DFT-r2SCAN gives NbV₂CrN₄ (I-4m2) a conventional cell volume (Z = 2) of 153.3 Å³.